First-principles data

Compound; Space group; Method; Bulk modulus B [GPa]
Zr2Ta3W; R-3m; r²SCAN; 170
hexagonal ZrSiC2; P6_3mc; GGA-PBEsol; 166